Computed values

[r²SCAN] TiMnRu2 (P4/mmm, No. 123): ΔE_hull = 31 meV atom⁻¹, cohesion energy = 5.58 eV atom⁻¹, electronic DOS g(EF) = 0.65 per eV per atom, bare Sommerfeld coefficient = 6.08 mJ/(mol K²), volumetric mass density = 9.03 g/cc
[r²SCAN] Sc4InGaN2 (P-6m2, No. 187): ΔE_hull = 77 meV atom⁻¹, cohesion energy = 5.20 eV atom⁻¹, electronic DOS g(EF) = 0.51 per eV per atom, bare Sommerfeld coefficient = 9.60 mJ/(mol K²), volumetric mass density = 4.96 g/cc
[r²SCAN] Ti2CoGa2 (I41/amd, No. 141): ΔE_hull = 65 meV atom⁻¹, cohesion energy = 4.41 eV atom⁻¹, electronic DOS g(EF) = 0.48 per eV per atom, bare Sommerfeld coefficient = 5.70 mJ/(mol K²), volumetric mass density = 6.48 g/cc
[r²SCAN] La5In2Si2 (Cmce, No. 64): ΔE_hull = 56 meV atom⁻¹, cohesion energy = 4.39 eV atom⁻¹, electronic DOS g(EF) = 0.89 per eV per atom, bare Sommerfeld coefficient = 18.99 mJ/(mol K²), volumetric mass density = 5.94 g/cc